Computed values

Task: estimate the DFT-r2SCAN result for SrZnSi [Pnma].
Answer: cell volume (Z = 4) 265.4 Å³ and volume per atom 22.11 Å³

Q: What does SevenNet-l3i5 (machine-learned potential) give for ScY2AlO6 [R3]?
A: The volume of the conventional unit cell (hexagonal axes, Z = 3) is 373.1 Å³.

Task: estimate the DFT-r2SCAN result for cubic RhZn [Pm-3m, no. 221].
Answer: volume of the conventional unit cell (Z = 1) 26.66 Å³

Q: What does DFT-PBE give for α-F3Ga?
A: The cell volume V (hexagonal axes, 24 atoms) is 300.3 Å³.

Task: estimate the r2SCAN+rVV10 result for NbIBr2Cl [Immm].
Answer: cell volume 606.6 Å³ and number of atoms in the cell 20

Q: What does r2SCAN+rVV10 give for C13H16N4O2 [P21212]?
A: The cell volume V is 605.5 Å³ and the number of atoms in the cell is 70.

Q: What does PET-OMAD-S (machine-learned potential) give for rhombohedral GeMgN2 [R3m, no. 160]?
A: The volume of the conventional unit cell (hexagonal axes, Z = 3) is 143.7 Å³.

Q: What does r2SCAN+rVV10 give for orthorhombic As2Mg3 [Fdd2, no. 43]?
A: The conventional cell volume (40 atoms) is 915.2 Å³.